Within r2SCAN meta-GGA, Fe$_2$HfSi$_2$ (space group No. 139) is found to have a magnetic moment of 0.00 μB/formula unit.

Within HSE06 hybrid DFT, SnSrBaO$_4$ (space group No. 107) is found to have a magnetic moment of 0.00 μB/formula unit.

PbGdF5 (space group C2/c) was studied in r2SCAN meta-GGA, where its magnetic moment equals 7.0 μB/formula unit.

MgAg$_2$SiSe$_4$ (space group No. 82) was studied in r2SCAN meta-GGA, where its magnetic moment equals 0.00 μB/formula unit.

Within MS-PBEl, Zn$_5$Cu$_4$Mn (space group No. 123) (remark: other calculations of this phase find no net moment) is found to have a magnetic moment of 2.99 μB/formula unit.

Li4CdIrO6 (space group C2) was studied in r2SCAN meta-GGA, where its magnetic moment equals 0.00 μB/formula unit.

Ho1 Mn2 Si2 (space group No. 139) was studied in SCAN+rVV10 (remark: other calculations of this phase find no net moment), where its magnetic moment equals 8.37 μB/formula unit.

Within r2SCAN meta-GGA, FeNi2Ge (space group Fm-3m) (remark: other calculations of this phase find no net moment) is found to have a magnetic moment of 3.52 μB/formula unit.